Simulation summary

Formula  Space group  System  Method  Remark  Calculated band gap [eV]  observed
BaPd12B6  R-3m  -  r²SCAN  -  0.00  -
2H-CuAlO₂  P6₃/mmc  -  HSE06  -  3.50  -
DyAuSn  P6₃mc  -  HSE06  4f levels left out  0.00  -
BaLaPd₂Ga₂  -  (112̄0) thin film, thickness ~9 Å, Pb replacing the outermost Ga atoms  GAM  -  0.00  -
FrCsPtH₂  P4/mmm  2/2 superlattice  PBEsol  -  1.26  -
Cu₂HgTiS₄  I4̄2m  -  r²SCAN  -  0.47  -
BaPbCl₂F₂  P4/nmm  -  HSE06  -  5.42  -
Fe₃PdP  Pm3̄m  -  HSE12  -  0.00  -
Ca₂SnO₄  Pbam  -  DD-r²SCANH with spin-orbit coupling  -  5.74  band gap 5.05 eV
HfFeIr₂Co₂AlGa  P4̄m2  1/1 superlattice  HSEsol  -  0.00  -
C2ZnN2S2  P21/c  -  HSE06+D3(BJ)  -  3.91  -
Y2TiSnO7  Imma  -  GW (G0W0@r²SCAN)  -  5.12  -
C₁₂H₈Cu₂N₄S₃  P2/c  -  HSE06  -  2.47  -
BaRuPtO₆  P312  -  r²SCAN  -  0.00  -
Hg₆S₅Se  P31m  lattice parameters set to Cd₆S₅Se values  HSE06  -  0.43  -
NaCoH₂BP₂O₉  P2₁/c  -  HSE06  -  4.94  -
BaAuP  I4₁md  lattice parameters set to BaAgP values  PBEsol  -  0.00  -
NiHgC₆N₆  Fm3̄m  lattice parameters set to NiZnC₆N₆ values  SG4  -  2.39  -
Ba3Sb2O8  R-3m  -  r²SCAN  -  3.63  -
YRh2Bi  P4/mmm  -  r²SCAN  -  0.00  -
Ag₂CoCr₂S₆  C2/m  -  HSE06  -  0.00  -
MgSc₃O  Pm3̄m  [110], [001] shear strain component = +3%  r²SCAN  -  0.00  -
YAgSeS  P3m1  -1% biaxial strain in the (0001) plane  r²SCANh  -  2.64  -
MgMnTa₂Se₆  P2₁/m  -  r²SCAN+rVV10  -  0.00  -